According to r2SCAN+rVV10, C8H10CuN8O6 [P-1] has a local magnetic moment on Cu of 0.64 μB.

According to r2SCAN+rVV10, ordered Rb2K0.5Na0.5Bi [P-6m2] has an electron density-of-states effective mass of 0.10 m_e, a 300 K effective density of conduction-band states NC of 8.5e+17 per cm³, an energy separation to the next conduction band of 1.84 eV, a hole effective mass mp* of 2.7 m_e, a m*_DOS,h of 7.4 m_e and a NV (300 K) of 5.1e+20 per cm³.

At the r²SCAN level, Ca2La [Cm] shows a mean Bader charge on calcium atoms of 0.78 e and a mean Bader charge on lanthanum atoms of -1.20 e.

At the r2SCAN+rVV10 level, Ga2UBr8 [C2/m] shows a formation energy of -1.16 eV/atom.

At the r²SCAN level, Ti5MoCo4 [P4/mmm] (+0.75% biaxial strain in the (001) plane) shows an average volume per atom of 13.6 Å³ per atom.

At the r²SCAN level, La2Ir3AgGa4 [P-4m2] shows an ε″ (interband, 0.5 eV) of 71, an ε″ (interband, 0.75 eV) of 48, an ε″ (interband, 1 eV) of 32, an ε″ (interband, 1.25 eV) of 26, an ε″ (interband, 1.5 eV) of 23 and an ε″ (interband, 2 eV) of 18.

According to DD-RSH-CAM with spin-orbit coupling, weissbergite (TlSbS2) [P-1] (on the r2SCAN+rVV10 structure) has a calculated energy band gap of 1.85 eV. When TlSbS2 (P-1) is measured, the band gap is 1.42 eV (thermal gap, conductivity vs temperature).

At the r²SCAN level, La2IrAgAu [P4/nmm] shows a shortest La–Ir bond length of 2.65 Å and a shortest Ag–Au bond length of 2.89 Å.

At the r2SCAN+rVV10 with HSE06 band edges level, AlP(111)A on rhombohedral InSe(0001) shows a valence band offset of AlP with respect to InSe of -1.21 eV and a conduction band offset of AlP with respect to InSe of -0.07 eV.

According to GGA-PBEsol, Sc2S2Te [Immm] (biaxially strained by +4.5% in the (100) plane) (remark: doubtful) has a mean electronic dielectric constant ε∞ of 10.62 and a polarization-averaged long-wavelength refractive index of 3.260.

At the r²SCAN level, Pd6ZnAs [P4/mmm] shows a ρλ along the worst axis of 14.1 ×10⁻¹⁶ Ω m².

At the HSE level, a Te_Ga center in GaTeCl [Pnnm] shows an Ec − ε(0/-) of 1.23 eV, an ε(-/2-) − Ev of 2.16 eV, an Ec − ε(-/2-) of 0.87 eV, an ε(2-/3-) − Ev of 2.75 eV and an Ec − ε(2-/3-) of 0.28 eV.

According to r2SCAN+rVV10 with HSE06 band edges, hexagonal ZnS(0001)A [4H polytype] on SnSb2Te4(0001) has a valence band offset of ZnS with respect to SnSb2Te4 of -1.97 eV and a conduction band offset of ZnS with respect to SnSb2Te4 of 1.26 eV.

At the MS2 level, Ag2LiGaF6 [Fm-3m] shows a calculated smallest direct gap of 2.500 eV.

According to r²SCAN, Y6CO2N2 [C2/m] has a real dielectric function ε1(633 nm) of 0.50 and an ε2 at 633 nm of 5.7.

According to r²SCAN, Co2IrGa3 [P4/mmm] has a 3d-projected electron count per Co site in the occupied bands of 8.0, a band center ε_3d − EF of occupied Co states of -1.88 eV, a 5d-projected electron count per Ir site in the occupied bands of 8.1, a band center ε_5d − EF of occupied Ir states of -3.39 eV, a 4s-projected electron count per Ga site in the occupied bands of 1.0 and a band center ε_4s − EF of occupied Ga states of -8.11 eV.

At the PET-OMat-S (machine-learned potential) level, CaCdYZn [P4mm] shows a C44 of 31.27 GPa, a Poisson's ratio (Hill) of 0.246, a longitudinal wave velocity of the polycrystalline aggregate of 3.896 km s⁻¹, a transverse acoustic velocity vT in polycrystalline form of 2.263 km s⁻¹ and a ΘD (elastic) of 253.7 K.

At the PET-OMAD-S (machine-learned potential) level, W2N [P63/mmc] (ε_biax = +1.6% in the (0001) plane, all other strains zero) shows a lowest ω_opt(Γ) (< 0 if imaginary) of 90.85 1/cm.

At the r2SCAN+U level, TlNpCl5 [C2/c] shows a 6s-projected electron count per Tl site in the occupied bands of 2.0, a Tl 6s-band center vs. VBM (occupied states) of -2.86 eV, a 6p-projected electron count per Tl site in the occupied bands of 0.6, a 6d-projected electron count per Np site in the occupied bands of 2.1, a 5f-projected electron count per Np site in the occupied bands of 3.8 and a Np 5f-band center vs. VBM (occupied states) of -1.01 eV.

At the HSE level, K2Sc2PaSe6 [C2/m] shows a calculated Eg (direct) of 1.84 eV.

According to HSE, the Si_Hf–Ta_Hf pair in monoclinic HfO2 [P21/c] has a complex binding energy for Si_Hf^• + Ta_Hf^• ⇌ (Si_Hf–Ta_Hf)^•• (positive means attraction) of 0.11 eV, a complex binding energy for Si_Hf^× + Ta_Hf^• ⇌ (Si_Hf–Ta_Hf)^• (positive means attraction) of 0.38 eV, a complex binding energy for Si_Hf^× + Ta_Hf^× ⇌ (Si_Hf–Ta_Hf)^× (positive means attraction) of 0.27 eV and a complex binding energy for Si_Hf′ + Ta_Hf^× ⇌ (Si_Hf–Ta_Hf)′ (positive means attraction) of 0.20 eV.

At the r2SCAN+D3(BJ)-ATM level, a neutral V_Sn center (site 3 of 3) in ordered Sn0.1875Ge0.75Si0.0625 [P3m1] (48-site supercell, all Δμ = 0 relative to the elemental phases) shows an E_f of 2.15 eV.

At the BEEF-vdW level, HfAuAg [I4mm] shows a density of electronic states g(E) within roughly 0.4 eV on either side of the Fermi level of 0.517 states/eV per atom.

At the r²SCAN level, LaIrSb [P-62m] shows a 5s-projected electron count per Sb site in the occupied bands of 1.5, a band center ε_5s − EF of occupied Sb states of -10.32 eV, a 5p-projected electron count per Sb site in the occupied bands of 3.3 and a band center ε_5p − EF of occupied Sb states of -3.94 eV.